First-principles data

Ca2ZrS4 in Pbam, orthorhombic / r²SCAN / largest phonon frequency in the Brillouin zone 368 1/cm / highest LO phonon frequency at Γ 368 1/cm / mean vibrational frequency 201 1/cm / Debye temperature θ_D from the average phonon frequency 385 K / widest phononic band gap 0 1/cm / ZPVE 37.3 meV per atom
BaCu2S2 in I4/mmm, tetragonal / r²SCAN / largest phonon frequency in the Brillouin zone 296 1/cm / mean vibrational frequency 143 1/cm / Debye temperature θ_D from the average phonon frequency 274 K / widest phononic band gap 14 1/cm / ZPVE 26.5 meV per atom / specific isochoric heat capacity c_v at T = 298 K 0.361 kJ/(kg K)
CoMnSc2O6 in P21/c, monoclinic / r2SCAN+U / largest phonon frequency in the Brillouin zone 706 1/cm / highest LO phonon frequency at Γ 701 1/cm / mean vibrational frequency 374 1/cm / Debye temperature θ_D from the average phonon frequency 717 K / widest phononic band gap 0 1/cm / ZPVE 69.5 meV per atom
HgCdTe2 in R3m, rhombohedral / r2SCAN+rVV10 (remark: may be too low, without LO-TO splitting) / largest phonon frequency in the Brillouin zone 156 1/cm
YbTaO4 in P2/c / r²SCAN / largest phonon frequency in the Brillouin zone 822 1/cm / highest LO phonon frequency at Γ 822 1/cm / mean vibrational frequency 360 1/cm / Debye temperature θ_D from the average phonon frequency 690 K / widest phononic band gap 0 1/cm / ZPVE 66.9 meV per atom
Mn3Nb6O11 in P-3m1, trigonal / r2SCAN+U / largest phonon frequency in the Brillouin zone 693 1/cm / mean vibrational frequency 338 1/cm / Debye temperature θ_D from the average phonon frequency 649 K / widest phononic band gap 0 1/cm / ZPVE 63.0 meV per atom / specific isochoric heat capacity c_v at T = 298 K 0.438 kJ/(kg K)
SrLaCuS3 in Pnma, orthorhombic / r²SCAN / largest phonon frequency in the Brillouin zone 308 1/cm / highest LO phonon frequency at Γ 303 1/cm / mean vibrational frequency 169 1/cm / Debye temperature θ_D from the average phonon frequency 324 K / widest phononic band gap 26 1/cm / ZPVE 31.4 meV per atom
rubidium tetrachlorocobaltate in Pnma, orthorhombic / r2SCAN+U+rVV10 / largest phonon frequency in the Brillouin zone 345 1/cm / highest LO phonon frequency at Γ 345 1/cm
zeolite Li-ABW (LiAlSiO4·H2O) / r²SCAN / largest phonon frequency in the Brillouin zone 3691 1/cm / highest LO phonon frequency at Γ 3691 1/cm / mean vibrational frequency 730 1/cm / Debye temperature θ_D from the average phonon frequency 1400 K / widest phononic band gap 1967 1/cm / ZPVE 135.7 meV per atom
Na4Ag2AsP in Amm2 / r²SCAN / largest phonon frequency in the Brillouin zone 329 1/cm / highest LO phonon frequency at Γ 329 1/cm / mean vibrational frequency 139 1/cm / Debye temperature θ_D from the average phonon frequency 267 K / widest phononic band gap 49 1/cm / ZPVE 25.9 meV per atom
Be(H2PO2)2 in P41212 / r2SCAN+rVV10 / largest phonon frequency in the Brillouin zone 2483 1/cm
Pd7Ga3 in C2/m, monoclinic / r²SCAN / largest phonon frequency in the Brillouin zone 235 1/cm / mean vibrational frequency 141 1/cm / Debye temperature θ_D from the average phonon frequency 270 K / widest phononic band gap 0 1/cm / ZPVE 26.1 meV per atom / specific isochoric heat capacity c_v at T = 298 K 0.250 kJ/(kg K)